formula  space group  theory  lowest optical phonon at the zone centre (negative if imaginary) [cm⁻¹]
Ge₃Si₂C  I4̄m2, tetragonal  GFN1-xTB (tight binding)  63.22